Calculated properties

With r²SCAN+DMFT at 600 K with a fixed double counting, we obtain for full-Heusler Co₂TiSi (double counting: fixed, bands: r2scan, kelvin: 600) a relative DMFT spectral weight of the magnetic ions at the poorer gap edge (taken as 0 for no gap or a gap set by a wide band) of 0.00 %. Calculations on MnCoB2 (Pmc21) (double counting: fixed, bands: r2scan, kelvin: 600) with r²SCAN+DMFT at 600 K with a fixed double counting yield a relative DMFT spectral weight of the magnetic ions at the poorer gap edge (taken as 0 for no gap or a gap set by a wide band) of 0.00 %. With PBEsol+DMFT at 600 K with a fixed double counting, we obtain for Nb₃Fe₃B (Fd-3m) (double counting: fixed, bands: pbesol, kelvin: 600) a relative DMFT spectral weight of the magnetic ions at the poorer gap edge (taken as 0 for no gap or a gap set by a wide band) of 0.00 %. Calculations on Rh₃V₂O₁₀ (P2₁/c) with PBEsol+DMFT at 600 K yield a relative DMFT spectral weight of the magnetic ions at the poorer gap edge (taken as 0 for no gap or a gap set by a wide band) of 0.00 %. Calculations on Ba2Fe3PdAs4 (Ibam) (double counting: fixed, bands: r2scan, kelvin: 600) with r²SCAN+DMFT at 600 K with a fixed double counting yield a relative DMFT spectral weight of the magnetic ions at the poorer gap edge (taken as 0 for no gap or a gap set by a wide band) of 0.00 %. With PBEsol+DMFT at 600 K, we obtain for VO (vanadium monoxide) (Pmmn) (double counting: following, kelvin: 600) a relative DMFT spectral weight of the magnetic ions at the poorer gap edge (taken as 0 for no gap or a gap set by a wide band) of 91 %. With r²SCAN+DMFT at 600 K with a fixed double counting, we obtain for Ni₇AlAs₂ (I4/mmm) a relative DMFT spectral weight of the magnetic ions at the poorer gap edge (taken as 0 for no gap or a gap set by a wide band) of 0.00 %. With PBEsol+DMFT at 600 K with a fixed double counting, we obtain for Lu₂Fe₃Ru (P6₃/mmc) (double counting: fixed, kelvin: 600) a relative DMFT spectral weight of the magnetic ions at the poorer gap edge (taken as 0 for no gap or a gap set by a wide band) of 0.00 %. Calculations on Re2Be (I4/mcm) with r²SCAN+DMFT at 600 K with a fixed double counting yield a relative DMFT spectral weight of the magnetic ions at the poorer gap edge (taken as 0 for no gap or a gap set by a wide band) of 0.00 %. With PBEsol+DMFT at 600 K, we obtain for ZnCr₂TiN₂ (P6₃/mmc) (double counting: following, bands: pbesol, kelvin: 600) a relative DMFT spectral weight of the magnetic ions at the poorer gap edge (taken as 0 for no gap or a gap set by a wide band) of 0.00 %. Calculations on Heusler Co₂MnGa (Fm-3m) (j: 0.61, double counting: fixed, bands: r2scan, kelvin: 600) with r²SCAN+DMFT at 600 K with J = 0.61 eV and a fixed double counting yield a relative DMFT spectral weight of the magnetic ions at the poorer gap edge (taken as 0 for no gap or a gap set by a wide band) of 0.00 %. Calculations on FeO3 (Pm-3m) (double counting: fixed, bands: pbesol, kelvin: 600) with PBEsol+DMFT at 600 K with a fixed double counting yield a relative DMFT spectral weight of the magnetic ions at the poorer gap edge (taken as 0 for no gap or a gap set by a wide band) of 0.00 % and a site-averaged persistent magnetic moment μ_Fe in DMFT of 1.69 Bohr magnetons. Calculations on hexagonal titanium diboride with PBEsol+DMFT at 600 K with a fixed double counting yield a relative DMFT spectral weight of the magnetic ions at the poorer gap edge (taken as 0 for no gap or a gap set by a wide band) of 0.00 %. Calculations on La₂RuN₃ (Immm) (u: 4.9, j: 0.48, double counting: following, bands: pbesol, kelvin: 600) with PBEsol+DMFT at 600 K with U = 4.9 eV and J = 0.48 eV yield a relative DMFT spectral weight of the magnetic ions at the poorer gap edge (taken as 0 for no gap or a gap set by a wide band) of 0.00 %. Calculations on Mo₂Co₂₁B₆ (Fm-3m) with PBEsol+DMFT at 600 K with a fixed double counting yield a relative DMFT spectral weight of the magnetic ions at the poorer gap edge (taken as 0 for no gap or a gap set by a wide band) of 0.00 % and a site-averaged persistent magnetic moment μ_Co in DMFT of 0.44 Bohr magnetons. With r²SCAN+DMFT at 600 K, we obtain for Ag4Cu5O10 (P-1) (double counting: following, bands: r2scan, kelvin: 600) a relative DMFT spectral weight of the magnetic ions at the poorer gap edge (taken as 0 for no gap or a gap set by a wide band) of 0.00 %. With r²SCAN+DMFT at 600 K with a fixed double counting, we obtain for Fe₂Ni₃Zn (Cmmm) (double counting: fixed, bands: r2scan, kelvin: 600) a relative DMFT spectral weight of the magnetic ions at the poorer gap edge (taken as 0 for no gap or a gap set by a wide band) of 0.00 % and a site-averaged persistent magnetic moment μ_Fe in DMFT of 2.30 Bohr magnetons. With r²SCAN+DMFT at 600 K with U = 6.5 eV and a fixed double counting, we obtain for Mn₃Al₄Si₂ (C2) (u: 6.5, double counting: fixed, bands: r2scan, kelvin: 600) a relative DMFT spectral weight of the magnetic ions at the poorer gap edge (taken as 0 for no gap or a gap set by a wide band) of 0.00 %. Calculations on Y12Co5Bi (Immm) with r²SCAN+DMFT at 600 K with a fixed double counting yield a relative DMFT spectral weight of the magnetic ions at the poorer gap edge (taken as 0 for no gap or a gap set by a wide band) of 0.00 %. With r²SCAN+DMFT at 600 K with a fixed double counting, we obtain for CaCu5-type YFe₅ a relative DMFT spectral weight of the magnetic ions at the poorer gap edge (taken as 0 for no gap or a gap set by a wide band) of 0.00 % and a site-averaged persistent magnetic moment μ_Fe in DMFT of 1.48 Bohr magnetons. Calculations on Sc₂Co₂Pd₂CdIn (P4mm) (double counting: fixed, bands: pbesol, kelvin: 600) with PBEsol+DMFT at 600 K with a fixed double counting yield a relative DMFT spectral weight of the magnetic ions at the poorer gap edge (taken as 0 for no gap or a gap set by a wide band) of 0.00 %. With PBEsol+DMFT at 600 K with a fixed double counting, we obtain for CoNi₆Ga (R-3m) (double counting: fixed, bands: pbesol, kelvin: 600) a relative DMFT spectral weight of the magnetic ions at the poorer gap edge (taken as 0 for no gap or a gap set by a wide band) of 0.00 %. Calculations on CaCuO2 (P4/mmm) (u: 14.0, double counting: following, bands: pbesol, kelvin: 600) with PBEsol+DMFT at 600 K with U = 14 eV yield a relative DMFT spectral weight of the magnetic ions at the poorer gap edge (taken as 0 for no gap or a gap set by a wide band) of 0.00 %. With r²SCAN+DMFT at 600 K with a fixed double counting, we obtain for TaMn (Pm-3m) (double counting: fixed, kelvin: 600) a relative DMFT spectral weight of the magnetic ions at the poorer gap edge (taken as 0 for no gap or a gap set by a wide band) of 0.00 %.